{"compound": "CuGa3Ir4La2", "space_group": "P-4m2", "method": "r²SCAN", "reflectance at a wavelength of 450 nm [%]": 55, "reflectance at a wavelength of 550 nm [%]": 56, "reflectance at a wavelength of 633 nm [%]": 55, "reflectance at a wavelength of 650 nm [%]": 55}
{"compound": "CaY2Pd3", "space_group": "P4/mmm", "method": "r²SCAN", "reflectance at a wavelength of 450 nm [%]": 37, "reflectance at a wavelength of 550 nm [%]": 54, "reflectance at a wavelength of 633 nm [%]": 66, "reflectance at a wavelength of 650 nm [%]": 67}
{"compound": "Mg2PdSn2", "space_group": "I4_1/amd", "method": "r²SCAN", "reflectance at a wavelength of 450 nm [%]": 58, "reflectance at a wavelength of 550 nm [%]": 59, "reflectance at a wavelength of 633 nm [%]": 60, "reflectance at a wavelength of 650 nm [%]": 58}
{"compound": "Au7Ca", "space_group": "Fm-3m", "method": "r²SCAN", "reflectance at a wavelength of 450 nm [%]": 59, "reflectance at a wavelength of 550 nm [%]": 68, "reflectance at a wavelength of 633 nm [%]": 75, "reflectance at a wavelength of 650 nm [%]": 75}